Computed values

1. Ca2MgBiN [P4/mmm]: r2SCAN + spin-orbit coupling (remark: The undoped crystal's own electrons and holes change the coefficient by 10 μV/K or more up to 10²⁰ per cm³ at 300 K, up to 10²⁰ at 600 K and up to 10²⁰ at 900 K, and the second set's often at heavier doping and lower temperature too. Those values hang on the overlap, and on giving electrons and holes the same relaxation time. r2SCAN can close a real gap. HSE06 gives these bands no gap) undoped thermopower S at room temperature with relaxation time inversely proportional to the DOS -70 uV/K, undoped thermopower S at 600 K with relaxation time inversely proportional to the DOS -42 uV/K, undoped thermopower S at 900 K with relaxation time inversely proportional to the DOS -23 uV/K